C15H16O4S (P-1); r2SCAN+rVV10; conventional cell volume (Z = 2) 663.1 Å³
Li2MnSiO4 (Pc); r2SCAN+U; unit cell volume 170.2 Å³; number of atoms in the cell 16
Cr4ZrVC4 (C2/m); GGA-PBE; unit cell volume (20 atoms) 210.5 Å³
YRhCuSi₂ (I-4m2); r²SCAN; unit cell volume 160.0 Å³; number of formula units Z 2
AlCu (P63/mmc); PET-OMat-S (machine-learned potential); cell volume V (4 atoms) 61.82 Å³
ZrTiSb2O (C2/m); DFT-LDA; cell volume V 402.8 Å³; number of formula units Z 4
RbGaS₂ (C2/c); GGA-PBE; volume of the unit cell 490.4 Å³; number of formula units Z 4; volume per atom 30.65 Å³
NaInTe (Cmcm); r²SCAN; volume of the conventional unit cell 384.1 Å³; number of formula units Z 4
FeCoSn (P6₃/mmc); GGA-PBEsol; unit-cell volume 82.30 Å³; number of atoms in the cell 6; volume per atom 13.72 Å³
(C₂H₆O)₂(Br₂) (C2); r2SCAN+D4; cell volume V 465.2 Å³; number of atoms in the cell 40
NaIn2ClBr2 (I4/mmm); GGA-PBEsol; unit cell volume 375.5 Å³; number of atoms in the cell 12
Ba₂Pd₃Ga₅ (Ibam); r²SCAN; cell volume 858.0 Å³; number of atoms in the cell 40
CaTl2I4 (C2/m); SevenNet-l3i5 (machine-learned potential); cell volume 606.2 Å³; number of atoms in the cell 14
LaBiZnO4 (Pca21); r2SCAN+rVV10; volume of the unit cell 430.4 Å³; number of formula units Z 4; volume per atom 15.37 Å³
PdCo (P3m1); GGA-PBE; volume of the conventional unit cell 53.33 Å³; number of atoms in the cell 4; volume per atom 13.33 Å³
AuSn₂Sb₂ (C2/c); GGA-PBEsol; unit-cell volume (20 atoms) 502.1 Å³